Simulation summary

formula & symmetry & functional & remark & result \\
\hline
AlBiS2 & P2/c & PET-OMat-S (machine-learned potential) & - & conventional cell volume 179.1 Å³; number of formula units Z 2 \\
Ca2Zn2Al & Immm & DFT-r2SCAN & - & conventional cell volume (Z = 2) 228.3 Å³ \\
trigonal WTaSi2C4 & P3m1 & DFT-PBEsol & - & conventional cell volume (Z = 1) 93.77 Å³ \\
MnP-type PdGe & Pnma & DFT-PBEsol & - & conventional cell volume (8 atoms) 126.6 Å³ \\
monoclinic Mo3WS4Se4 & Pm & rev-vdW-DF2 & - & conventional cell volume 230.7 Å³; number of formula units Z 1 \\
orthorhombic Zr2VRu3Si3 & Amm2 & SevenNet-0 (machine-learned potential) & - & conventional cell volume 276.2 Å³; number of atoms in the cell 18; volume per atom 15.34 Å³ \\
NaLiGa2Te4 & I-42m & DFT-PBEsol & - & conventional cell volume 503.8 Å³; number of formula units Z 2 \\
trigonal Hf2ZrSe6 & P-31m & SevenNet-l3i5+D3(BJ) (machine-learned potential) & - & conventional cell volume 221.2 Å³; number of formula units Z 1 \\
Ta7SnO & I-4m2 & DFT-r2SCAN & - & conventional cell volume (Z = 2) 305.1 Å³ \\
tetragonal Ba2Ag2ZnO2S2 & I4/mmm & LDA+U & - & conventional cell volume 312.0 Å³; number of formula units Z 2 \\
trigonal In4TeSe2S & P3m1 & PET-MAD-S 1.6+D3(BJ) (machine-learned potential) & - & conventional cell volume (8 atoms) 239.9 Å³; volume per atom 29.99 Å³ \\
tetragonal WCoCuAl & P4mm & MACE-MPA-0 (machine-learned potential) & doubtful: it relaxed to a cell whose proportions differ from the given one's by over 8% & conventional cell volume (Z = 1) 52.18 Å³ \\
triclinic C16H20Br4CdN6O8 & P-1 & r2SCAN+rVV10 & - & conventional cell volume (55 atoms) 604.5 Å³ \\
CrNiF6 & R-3 & r2SCAN+rVV10 & - & conventional cell volume (hexagonal axes) 264.5 Å³; number of formula units Z 3; volume per atom 11.02 Å³ \\
trigonal WMoSeTe3 & P3m1 & rev-vdW-DF2 & - & conventional cell volume 289.3 Å³; number of formula units Z 2 \\
monoclinic NaTlSe2S & Cm & DFT-PBEsol & - & conventional cell volume (Z = 2) 264.3 Å³ \\
HfO2 & Pca21 & SevenNet-0 (machine-learned potential) & - & conventional cell volume 134.8 Å³; number of atoms in the cell 12 \\
PbN3Cl & P21/m & DFT-r2SCAN & - & conventional cell volume 171.3 Å³; number of formula units Z 2 \\
InAl3P3Sb & Pm & GFN1-xTB (tight binding) & - & conventional cell volume 184.8 Å³; number of formula units Z 1 \\
rock-salt titanium(III) nitride & - & revPBE & - & conventional cell volume (8 atoms) 78.15 Å³ \\
orthorhombic AgSbTe & Pnma & r2SCANh & - & conventional cell volume 399.1 Å³; number of atoms in the cell 12 \\
A15 trichromium silicide & - & DFT-r2SCAN & - & conventional cell volume 89.91 Å³; number of formula units Z 2 \\
LaPd & Pnma & rVV10 & - & conventional cell volume 210.6 Å³; number of formula units Z 4 \\
matlockite-type BaFI & - & DFT-PBEsol & - & conventional cell volume (Z = 2) 166.4 Å³ \\
orthorhombic La2Pt3Si & Pmm2 & DFT-r2SCAN & - & conventional cell volume (6 atoms) 134.5 Å³; volume per atom 22.41 Å³ \\
rhombohedral GdTa4C5 & R-3m & DFT-r2SCAN & - & conventional cell volume (hexagonal axes, Z = 3) 358.5 Å³ \\
tetragonal ScNi4P3 & P4/mmm & DFT-r2SCAN & - & conventional cell volume (8 atoms) 99.60 Å³ \\
trigonal MgPd3TlSb & P3m1 & r2SCAN+rVV10 & - & conventional cell volume 105.8 Å³; number of atoms in the cell 6 \\
trigonal K6LiCoTa4O12F6 & P-3m1 & r2SCAN+rVV10 & - & conventional cell volume 375.0 Å³; number of atoms in the cell 30 \\
trigonal W4Ti2C3Si3 & P3m1 & DFT-HSE06 & - & conventional cell volume (12 atoms) 149.8 Å³; volume per atom 12.48 Å³ \\
orthorhombic YBi2 & Cmce & DFT-PBEsol & - & conventional cell volume 702.0 Å³; number of formula units Z 8 \\
monoclinic La4Ga2Sn3Ge3 & C2 & HISS & - & conventional cell volume 622.9 Å³; number of formula units Z 2 \\